We ran Boltzmann equation in r²SCAN+rVV10 on KNaAl2Sb8 (space group Pm) and found that its average frequency-normalised phonon linewidth at 300 K (Boltzmann transport, r2SCAN) is 13.71 %.
When the potassium calcium silver telluride KCaAg$_2$Te$_4$ (space group I4mm) is calculated with Boltzmann equation in r²SCAN+rVV10, the average frequency-normalised phonon linewidth at 300 K (Boltzmann transport, r2SCAN) is 16.70 %.
We ran Boltzmann equation in r²SCAN+rVV10 on HgTe (space group F-43m) (temperature: 300) and found that its average frequency-normalised phonon linewidth at 300 K (Boltzmann transport, r2SCAN) is 10.52 %.
When the copper manganese selenide Cu$_4$MnSe$_4$ (space group P$\bar{4}$3m) (temperature: 300) is calculated with Boltzmann equation in r²SCAN, the average frequency-normalised phonon linewidth at 300 K (Boltzmann transport, r2SCAN) is 3.27 % and the ratio of coherence conductivity κ$_c$ to total lattice thermal conductivity κ$_L$ at 300 K (BTE with the r2SCAN functional) is 3.35 %.